Q: What does the study of adsorption in HSE06 (starting from r2SCAN's structures) give for the (11-20) surface of intermetallic Li6CuAl2 (space group R-3m)?
A: The hybrid-DFT (HSE06) adsorption energy for *O is -1.88 eV.

Q: What does the study of adsorption in HSE06 (starting from r2SCAN+rVV10's structures) give for the (0 1 0) surface of Mg2HgTe3 (magnesium mercury telluride) (space group Cc)?
A: The hybrid-DFT (HSE06) adsorption energy for *O is 0.96 eV, the hybrid-DFT (HSE06) adsorption energy for *S is 0.33 eV and the difference in adsorption energies (O minus S) at the HSE06 level is 0.63 eV.